Q: What does DFT-LDA give for AlSSi [C2/m, no. 12]?
A: The cell volume (12 atoms) is 246.8 Å³ and the volume per atom is 20.57 Å³.

Task: estimate the r²SCAN result for 2H-LiS2Ta.
Answer: cell volume 125.4 Å³, number of formula units Z 2 and volume per atom 15.67 Å³

Q: What does GGA-PBEsol give for tetragonal CsO4Re [I41/amd, no. 141]?
A: The cell volume is 511.4 Å³ and the number of formula units Z is 4.

Task: estimate the optPBE-vdW result for MoCr4In [F-43m].
Answer: cell volume (24 atoms) 329.1 Å³

Task: estimate the GGA-PBE result for BiO3V [R3m, no. 160].
Answer: cell volume (hexagonal axes, Z = 3) 194.3 Å³

Q: What does HSE give for CaCs2F6Ge [Fm-3m, no. 225]?
A: The cell volume is 748.8 Å³ and the number of atoms in the cell is 40.

Task: estimate the PET-MAD-S 1.6 (machine-learned potential) result for Na2S2Sr [P-3m1, no. 164].
Answer: cell volume 122.5 Å³ and number of formula units Z 1

Q: What does r²SCAN+D3(BJ) give for NO [P21/c] (remark: doubtful: it relaxed to a cell whose proportions differ from the given one's by over 8%)?
A: The cell volume is 104.3 Å³, the number of formula units Z is 4 and the volume per atom is 13.04 Å³.